## MgInAlO4 (space group R3m)
MACE-MPA-0 (machine-learned potential) results
cell volume V (hexagonal axes): 242.3 Å³
number of atoms in the cell: 21

## RbLaCo2Cl8 (space group R-3)
r2SCAN+U+rVV10 results
cell volume V (hexagonal axes): 990.4 Å³
number of atoms in the cell: 36
volume per atom: 27.51 Å³

## In2PAs (space group P-6m2)
PET-MAD-S 1.6 (machine-learned potential) results
cell volume V: 88.82 Å³
number of formula units Z: 1
volume per atom: 22.20 Å³

## CuIrO2 (space group R-3m)
r²SCAN results
cell volume V (hexagonal axes, 12 atoms): 146.6 Å³
volume per atom: 12.22 Å³